Computed values

DFT (PBEsol) predicts that CdMg4O5 (#8) has a volume of the conventional unit cell (20 atoms) of 253.4 Å³.
r²SCAN+rVV10 gives NdFeTe3 (#129) a volume of the conventional unit cell (Z = 8) of 1155 Å³ and a volume per atom of 28.87 Å³.
r²SCAN+rVV10 gives C10H12MoO2S4 (#2) a volume of the conventional unit cell of 696.6 Å³ and a number of formula units Z of 2.
DFT-LDA gives Ta7W (#65) a volume of the conventional unit cell (Z = 2) of 272.4 Å³.